Simulation summary

BaZn3Sn4O12 (Im-3) was studied in DFT-r2SCAN, where its ηQ(Sn) equals 0.00, its main component Vzz of the EFG tensor at O equals -7.92 ×10²¹ V/m², its ηQ(O) equals 0.93, its magnitude of the O quadrupole coupling constant equals 4.90 MHz and its maximum oxygen nuclear quadrupole resonance (NQR) frequency equals 1.31 MHz.